Ni3S2 (R32): calculated and measured properties

### Heat capacity at 300 K
| source | value | notes |
|---|---|---|
| PBEsol | 113 J/(K mol Ni3S2) | calculated |
| PET-OMAD-S (machine-learned potential) | 111.6 J/(K mol Ni3S2) | calculated |
| experiment | 118.24 J/(mol K) | heat capacity, heazlewoodite, 298 K |
| experiment | 117.74 J/(mol K) | heat capacity, 298 K |
| experiment | 28.119 cal/(mol K) | heat capacity, α, 298 K |
| experiment | 117.7 J/(mol K) | heat capacity, single crystal, 298 K |